Simulation summary

Within r2SCAN shifted to the HSE06 gap, NpPaCoS₄ in P-1, no. 2 is found to have a RI at 589 nm (16° from the c axis) of 3.28, a refractive index at 589 nm for light polarized at 32° to a of 3.06 and a 589 nm refractive index along an indicatrix axis inclined at 26° to b of 3.71.
Within HSE12, the (110) surface of Sr2AgZn in P4/mmm (8.2 Å film) (remark: doubtful: it includes the strain energy of another functional's geometry) is found to have a surface energy σ of 0.5 J/m^2.